Computed values

Cu2OCl2 (space group Fddd, no. 70)
functional: r2SCAN shifted to the HSE06 gap
refractive index at long wavelengths: 2.07
electronic permittivity: 4.27
refractive index at 589 nm: 2.18
birefringence at long wavelengths: 0.153
birefringence at 589 nm: 0.177
Abbe number: 10

SmOI (space group P4/nmm, no. 129)
functional: r2SCAN+rVV10 shifted to the HSE06 gap
refractive index at long wavelengths: 2.13
electronic permittivity: 4.54
refractive index at 589 nm: 2.19
birefringence at long wavelengths: 0.112
birefringence at 589 nm: 0.125
Abbe number: 26

Na3Pr2HoSe6 (space group C2/m, no. 12)
functional: r2SCAN+rVV10 shifted to the HSE06 gap
refractive index at long wavelengths: 2.39
electronic permittivity: 5.70
refractive index at 589 nm: 2.56
birefringence at long wavelengths: 0.138
birefringence at 589 nm: 0.188
onset of direct absorption at 1 per μm: 3.32 eV

SrP2O6 (space group P2_1/c, no. 14)
functional: r2SCAN shifted to the HSE06 gap
refractive index at long wavelengths: 1.58
electronic permittivity: 2.49
refractive index at 589 nm: 1.59
birefringence at long wavelengths: 0.005
birefringence at 589 nm: 0.005
Abbe number: 83
experimental value: SrP2O6 (amorphous): refractive index 1.5614 (at 546 nm)